SrRh6SiP3 [P-6m2] / r²SCAN / plasma frequency 3.14 eV / RMS Fermi velocity 3.53 ×10⁵ m/s / ρ·λ 19.3 ×10⁻¹⁶ Ω m² / minimum plasma frequency 2.95 eV / largest principal value of ωp 3.23 eV / best-axis ρλ 18.7 ×10⁻¹⁶ Ω m²
Ti3ZnCN [P-3m1] / r²SCAN / plasma frequency 2.88 eV / RMS Fermi velocity 3.09 ×10⁵ m/s / ρ·λ 19.4 ×10⁻¹⁶ Ω m² / minimum plasma frequency 1.36 eV / largest principal value of ωp 3.39 eV / best-axis ρλ 14.2 ×10⁻¹⁶ Ω m²